PBEsol gives spinel MgTi$_2$O$_4$ a net moment per formula unit of 0.00 μB.
r²SCAN predicts that Co$_3$Cu$_3$Al$_2$ (Amm2, No. 38) (remark: another spin order may be lower) has a total spin moment of 4.29 μB per formula unit.
v2-sregTM predicts that hexagonal FeGe (P6/mmm, No. 191) (remark: other calculations of this phase find no net moment) has a net moment of 1.40 μB/formula unit.
PBE predicts that Cs$_3$TlSn$_4$ (R3m, No. 160) has a net magnetic moment of 0.00 μB/formula unit.
r²SCAN gives ScFe$_2$Ge (P6$_3$/mmc, No. 194) a total magnetic moment of 4.3 μB/formula unit.
r²SCAN+rVV10 predicts that YNiTiS5 (C2/m) has a magnetic moment of 0.07 μB/formula unit.
r²SCAN gives Cs$_2$Ba$_2$Ca$_3$H$_8$S$_2$ (I4/mmm, No. 139) a magnetic moment of 0.00 μB per formula unit.
r²SCAN predicts that pyrochlore Nd$_2$Zr$_2$O$_7$ (remark: 4f moments left out) has a total magnetic moment of 0.00 μB/formula unit.
r²SCAN+rVV10 gives CrPd$_4$ (I4/m, No. 87) (remark: not the ground state) a magnetic moment of 3.50 μB per formula unit.
r²SCAN+rVV10 gives Mg$_{10}$P$_4$N$_{13}$F (Cm, No. 8) a magnetic moment of 0.00 μB per formula unit.
PBEsol predicts that MnPt$_6$Ni (P4/mmm, No. 123) (remark: other calculations of this phase find no net moment) has a net magnetic moment of 4.88 μB per formula unit.
r²SCAN gives ScNi$_5$ (P6/mmm, No. 191) a total spin moment of 1.91 μB per formula unit.